DFT results

TiZrHfN<sub>3</sub> in P3m1 by PET-OMat-S (machine-learned potential) → volume of the conventional unit cell (Z = 1) 67.06 Å³, volume per atom 11.18 Å³
MnGa<sub>3</sub>N<sub>20</sub>O<sub>56</sub> in P1 by r²SCAN+rVV10 → unit-cell volume (Z = 1) 975.2 Å³
HgTiO3 in R-3 by HSE06 → unit cell volume (hexagonal axes) 368.8 Å³, number of formula units Z 6
Co<sub>3</sub>ScLi<sub>4</sub>O<sub>8</sub> in R-3m by PBE+U → unit cell volume (hexagonal axes, Z = 3) 417.1 Å³
ZnTa<sub>2</sub>Ti<sub>2</sub> in Fmmm by PET-OMat-S (machine-learned potential) → conventional cell volume (20 atoms) 343.8 Å³
FeRhPt in I4mm by PET-OMat-S (machine-learned potential) (remark: not the ground state) → unit cell volume 79.79 Å³, number of atoms in the cell 6
rubidium iron molybdate (RbFeMo<sub>2</sub>O<sub>8</sub>) in P-3m1 by r²SCAN0 → cell volume V (12 atoms) 207.5 Å³
TaVSe5 in Pm by PBE → conventional cell volume 242.1 Å³, number of formula units Z 1
K3SmAs2S8 in C2/c by AM05 → volume of the conventional unit cell (56 atoms) 1620 Å³, volume per atom 28.93 Å³
AlCo<sub>2</sub>Lu<sub>2</sub>Si<sub>3</sub> in Cm by r2SCAN → unit cell volume 243.0 Å³, number of formula units Z 2
WMoSe4 in Pmmn by PET-OMat-S+D3(BJ) (machine-learned potential) → cell volume V (12 atoms) 238.6 Å³
Sn<sub>4</sub>ZnAlIn<sub>4</sub>Mg<sub>2</sub> in I222 by HSE06 → conventional cell volume (Z = 2) 601.1 Å³, volume per atom 25.05 Å³
Tl<sub>2</sub>ClI in P4/mmm by PBE → volume of the unit cell 162.9 Å³, number of formula units Z 1
Ir3Pb2Al in P4/mmm by PET-OMAD-S (machine-learned potential) → unit cell volume 102.2 Å³, number of atoms in the cell 6, volume per atom 17.04 Å³
AlGaHgTe<sub>4</sub> in C2 by SevenNet-0 (machine-learned potential) → unit-cell volume 470.4 Å³, number of atoms in the cell 14, volume per atom 33.60 Å³
HgCd<sub>5</sub>S<sub>6</sub> in Cm by PET-MAD-S 1.6+D3(BJ) (machine-learned potential) → unit cell volume 602.8 Å³, number of atoms in the cell 24, volume per atom 25.12 Å³
SiTiN<sub>2</sub> in R-3m by SevenNet-l3i5 (machine-learned potential) → unit cell volume (hexagonal axes, 12 atoms) 97.94 Å³, volume per atom 8.162 Å³
Be<sub>2</sub>CaN<sub>2</sub> in I4/mcm by PBEsol → volume of the unit cell (Z = 4) 206.1 Å³, volume per atom 10.31 Å³
In<sub>2</sub>Pd in Fm-3m by SCAN+rVV10 → volume of the conventional unit cell (Z = 4) 254.9 Å³
Sn<sub>8</sub>HfBa<sub>9</sub>O<sub>27</sub> in R-3 by r2SCAN → unit cell volume (hexagonal axes, 135 atoms) 1910 Å³
Rh<sub>2</sub>Cs<sub>2</sub>F<sub>13</sub> in P-1 by r2SCAN → cell volume 289.2 Å³, number of atoms in the cell 17
3R-moly disulfide in R3m by LDA → cell volume V (hexagonal axes) 152.3 Å³, number of atoms in the cell 9
Zn<sub>2</sub>MgO<sub>3</sub> in P3m1 by MS-B86bl → unit-cell volume (6 atoms) 73.61 Å³, volume per atom 12.27 Å³
AlMnCr in I4mm by LAK → unit cell volume (6 atoms) 72.72 Å³, volume per atom 12.12 Å³
Sn<sub>2</sub>AuCu<sub>5</sub> in Amm2 by PBEsol → conventional cell volume 236.1 Å³, number of formula units Z 2
LiSbTe<sub>2</sub> in R-3m by r²SCAN+rVV10 → unit cell volume (hexagonal axes) 336.8 Å³, number of formula units Z 3
barium zirconium oxide (BaZrO<sub>3</sub>) in I4/mcm by HSE06 → unit cell volume (Z = 4) 294.6 Å³
PbSi<sub>5</sub>C<sub>4</sub>Ge<sub>2</sub> in P3m1 by PBEsol → unit cell volume 180.1 Å³, number of formula units Z 1
TiMoS4 in P2/m by PBE+D3(BJ) → unit cell volume 106.8 Å³, number of formula units Z 1
beta-niobium subnitride by PET-OMAD-S (machine-learned potential) → volume of the unit cell (9 atoms) 118.9 Å³
Sn<sub>2</sub>Au in Fm-3m by rev-vdW-DF2 → unit cell volume 320.0 Å³, number of atoms in the cell 12
WZ indium monophosphide by GFN1-xTB (tight binding) → unit-cell volume (Z = 2) 106.8 Å³